At the r2SCAN level, Ir4CuB3 (#47) (remark: metallic, and in good metals electrons carry most of the heat) shows a ratio of bulk modulus to shear modulus of 2.63, a longitudinal sound velocity of 5.17 km/s, a shear-wave speed cs of 2.60 km/s, a vm of 2.91 km/s, a Debye temperature TD of 387 K and a minimal lattice thermal conductivity (k_min) of 1.1 W m⁻¹ K⁻¹.